compound, symmetry, theory, result
HfHg3, #221, DFT (r2SCAN), net magnetic moment 0.00 μB/formula unit
Pb6TiO8, #4, DFT (r2SCAN), magnetic moment per formula unit 0.00 μB
Tl2ZnF4, #139, DFT (r2SCAN), magnetic moment 0.00 μB per formula unit
NaMg2TiF8, #65, r2SCAN+U, magnetic moment 1.00 μB per formula unit